DFT results

orthorhombic CaZrO3 by DFT (r2SCAN) => cell volume V 258.0 Å³, number of formula units Z 4, volume per atom 12.90 Å³
BeHgZnTe3 (Imm2) by DFT (PBEsol) => cell volume V 334.0 Å³, number of atoms in the cell 12